formula; symmetry; theory; refractive index at 589 nm with excitons
CaMgF4; #109; HSE06+BSE; 1.458
BeAg2I3Br; #8; HSE06+BSE; 2.224